{"compound": "Y3Co6Ga2", "space_group": "Im-3m", "method": "r²SCAN", "E_f [eV per atom]": -0.3}
{"compound": "BiGaO₃", "space_group": "Pmc2₁, #26", "method": "r²SCAN", "remark": "signs depend on the cell's orientation", "piezoelectric coefficient d15 [pC/N]": 82.5, "piezoelectric coefficient d24 [pC/N]": 26.3, "piezoelectric coefficient d31 [pC/N]": -7.4, "piezoelectric coefficient d32 [pC/N]": 4.3, "piezoelectric coefficient d33 [pC/N]": 22.8}
{"compound": "hexagonal Re(101̄0)/cubic BaO(100) interface", "method": "r2SCAN+rVV10 with HSE06 band edges", "remark": "this method failed a lab check: a barrier's change between two metals on one substrate", "electron Schottky barrier [eV]": 0.08, "hole Schottky barrier [eV]": 3.15}
{"compound": "KNaSe", "space_group": "P4/nmm, #129", "method": "HSE", "calculated minimum direct band gap [eV]": 3.020}
{"compound": "CeFe2Br8", "space_group": "C2/m", "method": "r2SCAN+U+rVV10", "electron density-of-states effective mass [m₀]": 17, "CB effective density of states at room temperature [per cm³]": 1.8e+21, "energy distance to the next-lowest conduction band with the same spin orientation [eV]": 0.14, "hole effective mass [m₀]": 20, "hole density-of-states effective mass [m₀]": 13, "valence band effective density of states Nv at room temperature [per cm³]": 1.2e+21}
{"compound": "KLiSeO₄", "space_group": "I4̄m2, #119", "method": "HSE", "remark": "doubtful: a missing or small moment may come from starting with too little spin, or none", "calculated bandgap [eV]": 0.0}
{"compound": "Rb₂MoS₃", "space_group": "P1̄, #2", "method": "HSE", "calculated bandgap [eV]": 1.4}
{"compound": "amorphous Al38Y32Si30 oxynitride with 13% N", "method": "r2SCAN+rVV10", "remark": "a learned potential made the glass; this method failed its lab check; its conductivities tend to be low", "kAF (T = 600 K) [W m⁻¹ K⁻¹]": 1.09}
{"compound": "Ag₂HgSiSe₃Te", "space_group": "Cm, #8", "system": "+0.75% biaxial strain in the (010) plane", "method": "GGA-PBEsol", "mean atomic volume [Å³ per atom]": 27}
{"compound": "FeBe₅", "space_group": "F4̄3m, #216", "method": "r²SCAN", "remark": "metallic, and in good metals electrons carry most of the heat", "K/μ": 1.00, "longitudinal speed of sound [km/s]": 9.45, "sound velocity vT (shear mode) [km/s]": 6.18, "average sound velocity [km/s]": 6.78, "Debye temperature TD [K]": 991, "κph,min [W m⁻¹ K⁻¹]": 2.9}
{"compound": "ZnHfN₂", "space_group": "P3m1, #156", "system": "Cu interstitial", "method": "r²SCAN", "remark": "may include the filling of a band", "binding energy Eb of one inserted Cu atom [eV]": -2.97}
{"compound": "BaCu2Ga2", "space_group": "I4/mmm", "method": "r²SCAN", "mean atomic volume [Å³ per atom]": 22}
{"compound": "C₁₀H₁₀BCl₂F₄Mo", "space_group": "Pmmn, #59", "method": "r2SCAN+rVV10 shifted to the HSE06 gap", "refractive index extrapolated to infinite wavelength": 1.82, "ε∞": 3.30, "RI at 589 nm": 1.86, "optical birefringence (λ → ∞)": 0.106, "birefringence at 589 nm": 0.115, "direct optical absorption onset E_onset at 1 μm⁻¹ [eV]": 2.73}
{"compound": "FeB₂O₄", "space_group": "P1̄, #2", "method": "r2SCAN+U", "r.m.s. amplitude of vibration of iron parallel to the a axis at 298 K [Å]": 0.067, "RMS atomic displacement (Fe, b axis, 298 K) [Å]": 0.069, "√⟨u_c²⟩ of Fe at 298 K [Å]": 0.069, "r.m.s. amplitude of vibration of boron parallel to the a axis at 298 K [Å]": 0.058, "RMS atomic displacement (B, b axis, 298 K) [Å]": 0.065, "√⟨u_c²⟩ of B at 298 K [Å]": 0.065}
{"compound": "Ag₇Zn₃", "space_group": "C2/m, #12", "system": "-1% biaxial strain in the (001) plane", "method": "r2SCAN+D4", "density of states within about 0.2 eV of the Fermi energy [states/eV per atom]": 0.232, "strain-induced change in total energy [meV atom⁻¹]": 0.925, "average in-plane normal stress (+ tensile, − compressive) [GPa]": -1.126}
{"compound": "Ag₂AlAsS₄", "space_group": "P1, #1", "method": "HSE", "ε∞": 6.07, "optical index n": 2.46, "optical anisotropy Δn": 0.134, "sub-bandgap reflectance": 0.179, "electronic polarisability [Å³ per formula unit]": 27.2}
{"compound": "cadmium diphosphide", "space_group": "Pna2₁, #33", "method": "r²SCAN", "remark": "signs depend on the cell's orientation", "Pockels tensor component r42 (electronic part) [pm/V]": 1.30, "Pockels tensor component r33 (electronic part) [pm/V]": 1.27, "Pockels tensor component r23 (electronic part) [pm/V]": 1.35, "Pockels tensor component r51 (electronic part) [pm/V]": -0.65, "Pockels tensor component r13 (electronic part) [pm/V]": -0.71}
{"compound": "SrAg₂PdF₆", "space_group": "P2₁/c, #14", "method": "r²SCAN", "mean Bader effective charge QB of Ag [e]": 0.76, "mean Bader effective charge QB of Sr [e]": 1.73, "mean Bader effective charge QB of Pd [e]": 1.09, "mean Bader effective charge QB of F [e]": -0.72}
{"compound": "Cs₅H₄F", "space_group": "R3̄m, #166", "method": "GGA-PBEsol", "static relative permittivity": 10}
{"compound": "Pd₄AuZn₅", "space_group": "P4/mmm, #123", "method": "r²SCAN", "optical absorption per unit volume of a small spherical particle in water between 400 and 700 nm [μm²/μm³]": 30, "optical absorption per unit volume of a small spherical particle in water between 700 and 1350 nm [μm²/μm³]": 3.1}
{"compound": "amorphous Nb66Ta13Zn8Te13 oxide", "method": "r2SCAN+rVV10", "remark": "a learned potential made the glass", "phonon heat capacity Cv(100 K) in the harmonic approximation [J/g·K]": 0.185, "phonon heat capacity Cv(150 K) in the harmonic approximation [J/g·K]": 0.274, "phonon heat capacity Cv(200 K) in the harmonic approximation [J/g·K]": 0.341, "phonon heat capacity Cv(250 K) in the harmonic approximation [J/g·K]": 0.392, "phonon heat capacity Cv(300 K) in the harmonic approximation [J/g·K]": 0.429, "phonon heat capacity Cv(400 K) in the harmonic approximation [J/g·K]": 0.479}
{"compound": "SrNi₂Sn₂O₇", "space_group": "I4/mmm, #139", "method": "r2SCAN+U and HSE06", "frequency of the most intense IR-active phonon [cm⁻¹]": 432, "integrated intensity of the strongest infrared absorption band [km/mol]": 1974, "total infrared intensity [km/mol]": 8167, "highest infrared-active longitudinal optical mode frequency [cm⁻¹]": 854}
{"compound": "BAl₂N₃", "space_group": "Cmc2₁, #36", "method": "r²SCAN", "lowest q = 0 optical phonon frequency ν_opt (minus sign if imaginary) [cm⁻¹]": 281.2, "average lattice thermal conductivity at room temperature [W m⁻¹ K⁻¹]": 108.1, "mean phonon thermal conductivity κph at room temperature, excluding phonon-isotope scattering [W m⁻¹ K⁻¹]": 109.4}
{"compound": "Zr₂Ru₅GaB₂", "space_group": "P4/mbm, #127", "method": "r²SCAN", "intensity reflection coefficient at 450 nm [%]": 50, "intensity reflection coefficient at 550 nm [%]": 46, "intensity reflection coefficient at 633 nm [%]": 48, "intensity reflection coefficient at 650 nm [%]": 48}